Simulation summary

crystal; symmetry; functional; result
GaAu2Ba; Pnma; DFT-r2SCAN; maximum ρλ over the transport axes 58.3 ×10⁻¹⁶ Ω m²
CaPdGa5; P4/mmm; DFT-r2SCAN; maximum ρλ over the transport axes 17.7 ×10⁻¹⁶ Ω m²
Sn3Ir2CoSc3; P-62m; DFT-r2SCAN; maximum ρλ over the transport axes 38.0 ×10⁻¹⁶ Ω m²
RhRuSc6; I4/mmm; DFT-r2SCAN; "maximum ρλ over the transport axes 32.5 ×10⁻¹⁶ Ω m²; degree of spin polarization of the current 55 %"
Al2NiFe; P4/mmm; DFT-r2SCAN; maximum ρλ over the transport axes 28.9 ×10⁻¹⁶ Ω m²
Sc3Ni5Ga6; Pmmn; DFT-r2SCAN; maximum ρλ over the transport axes 38.3 ×10⁻¹⁶ Ω m²
Y6Ge2Se3S; C2/m; DFT-r2SCAN; maximum ρλ over the transport axes 26.6 ×10⁻¹⁶ Ω m²
La6PtBi2; P-62m; r2SCAN+rVV10; "maximum ρλ over the transport axes 62.5 ×10⁻¹⁶ Ω m²; degree of spin polarization of the current -6 %"
Y3SbS; Cmcm; r2SCAN+rVV10; "maximum ρλ over the transport axes 46.2 ×10⁻¹⁶ Ω m²; degree of spin polarization of the current 26 %"
ZnAgPdLa; R3m; DFT-r2SCAN; maximum ρλ over the transport axes 26.2 ×10⁻¹⁶ Ω m²
CoZrHfAs; P21/m; DFT-r2SCAN; maximum ρλ over the transport axes 28.7 ×10⁻¹⁶ Ω m²
Pt2Ta; Cmcm; DFT-r2SCAN; maximum ρλ over the transport axes 18.7 ×10⁻¹⁶ Ω m²
ZrSc2Y; C2/m; DFT-r2SCAN; maximum ρλ over the transport axes 42.4 ×10⁻¹⁶ Ω m²
Pd3Cu3Se8; R-3m; DFT-r2SCAN; maximum ρλ over the transport axes 23.6 ×10⁻¹⁶ Ω m²
Zr3C2; Fddd; DFT-r2SCAN; maximum ρλ over the transport axes 41.4 ×10⁻¹⁶ Ω m²
Ga4MgSc; Immm; DFT-r2SCAN; maximum ρλ over the transport axes 22.2 ×10⁻¹⁶ Ω m²
CrBaS3; P63/mmc; DFT-r2SCAN; maximum ρλ over the transport axes 96.7 ×10⁻¹⁶ Ω m²
Ni6AsTe2; I4mm; DFT-r2SCAN; maximum ρλ over the transport axes 49.4 ×10⁻¹⁶ Ω m²
ScPd2Cu; P4/mmm; DFT-r2SCAN; maximum ρλ over the transport axes 43.6 ×10⁻¹⁶ Ω m²
InY3S; Cmcm; r2SCAN+rVV10; maximum ρλ over the transport axes 155 ×10⁻¹⁶ Ω m²
Ba8Ag2Au; C2/m; DFT-r2SCAN; "maximum ρλ over the transport axes 89.2 ×10⁻¹⁶ Ω m²; degree of spin polarization of the current -18 %"
Al2ZnCu4Sc; R-3m; DFT-r2SCAN; maximum ρλ over the transport axes 10.8 ×10⁻¹⁶ Ω m²
Am5YN6; C2/m; DFT-r2SCAN; "maximum ρλ over the transport axes 26.1 ×10⁻¹⁶ Ω m²; degree of spin polarization of the current 100 %"
Ag4HfY; P4/mmm; DFT-r2SCAN; maximum ρλ over the transport axes 69.4 ×10⁻¹⁶ Ω m²